Computed values

WMn$_{2}$Ge in I4/mmm | r2SCAN meta-GGA | interband ε2 (0.5 eV) 58 | interband ε2 (0.75 eV) 47 | interband ε2 (1 eV) 47 | interband ε2 (1.25 eV) 41 | interband ε2 (1.5 eV) 31 | interband ε2 (2 eV) 28
ScZrCSe in P-3m1 | r2SCAN meta-GGA | interband ε2 (0.5 eV) 38 | interband ε2 (0.75 eV) 23 | interband ε2 (1 eV) 7.4 | interband ε2 (1.25 eV) 7.7 | interband ε2 (1.5 eV) 7.0 | interband ε2 (2 eV) 9.4
ordered Ba$_{0.5}$Sr$_{0.5}$Ge in Pmc2$_{1}$ | r2SCAN meta-GGA | interband ε2 (3 eV) 13 | interband ε2 (5 eV) 5.9
ordered Mg$_{0.5}$Zn$_{0.5}$Pd$_{7}$ in P4/mmm | r2SCAN meta-GGA | interband ε2 (3 eV) 10 | interband ε2 (5 eV) 5.3
Zn$_{2}$Mg$_{2}$Sr in C2/m | r2SCAN meta-GGA | interband ε2 (3 eV) 6.9 | interband ε2 (5 eV) 2.8
AlNi$_{2}$Mg$_{2}$ in Immm | r2SCAN meta-GGA | interband ε2 (3 eV) 12 | interband ε2 (5 eV) 4.8
cubic Laves phase Rh$_{2}$Gd | r2SCAN meta-GGA | interband ε2 (3 eV) 14 | interband ε2 (5 eV) 8.3
PtCaSi in P2$_{1}$3 | r2SCAN meta-GGA | interband ε2 (0.5 eV) 19 | interband ε2 (0.75 eV) 25 | interband ε2 (1 eV) 32 | interband ε2 (1.25 eV) 26 | interband ε2 (1.5 eV) 17 | interband ε2 (2 eV) 25
SnRh$_{2}$Ba$_{2}$ in C2/c | r2SCAN meta-GGA | interband ε2 (0.5 eV) 26 | interband ε2 (0.75 eV) 23 | interband ε2 (1 eV) 26 | interband ε2 (1.25 eV) 24 | interband ε2 (1.5 eV) 23 | interband ε2 (2 eV) 18
Zr8Rh3Ag in P4/mmm | r2SCAN meta-GGA | interband ε2 (0.5 eV) 82 | interband ε2 (0.75 eV) 57 | interband ε2 (1 eV) 34 | interband ε2 (1.25 eV) 28 | interband ε2 (1.5 eV) 30 | interband ε2 (2 eV) 27
Pt$_{2}$Ti in Cmcm | r2SCAN meta-GGA | interband ε2 (3 eV) 33 | interband ε2 (5 eV) 10
ordered BiSb$_{0.5}$As$_{0.5}$ in R3m | r2SCAN+rVV10 | interband ε2 (3 eV) 27 | interband ε2 (5 eV) 4.9
Ga4CoSm in Cmcm, orthorhombic | r2SCAN meta-GGA | interband ε2 (3 eV) 19 | interband ε2 (5 eV) 9.2
LaPd4Bi4 in I4/m | r2SCAN+rVV10 | interband ε2 (0.5 eV) 67 | interband ε2 (0.75 eV) 39 | interband ε2 (1 eV) 27 | interband ε2 (1.25 eV) 29 | interband ε2 (1.5 eV) 24 | interband ε2 (2 eV) 17
AlAgNi$_{6}$ in P4/mmm | r2SCAN meta-GGA | interband ε2 (3 eV) 8.6 | interband ε2 (5 eV) 6.5
GaRh$_{5}$Mg$_{2}$Si$_{2}$ in P4/mbm | r2SCAN meta-GGA | interband ε2 (0.5 eV) 37 | interband ε2 (0.75 eV) 45 | interband ε2 (1 eV) 35 | interband ε2 (1.25 eV) 30 | interband ε2 (1.5 eV) 22 | interband ε2 (2 eV) 16